chloranil (C₆Cl₄O₂), pressure: 1.5 GPa | vdW-DF-C09 | directionally averaged hole effective mass (harmonic mean) 1.547 m0
BaAu2SnTe2Se2 (C2) | rSCAN | directionally averaged hole effective mass (harmonic mean) 0.634 m0
plumbous oxide (#64), fixed SnO cell | r²SCAN+rVV10 | directionally averaged hole effective mass (harmonic mean) 1.117 m0
BaBiSe₂F (#129), +0.5% [110] uniaxial strain | PBEsol (remark: doubtful: two programs disagree under PBEsol) | directionally averaged hole effective mass (harmonic mean) 0.320 m0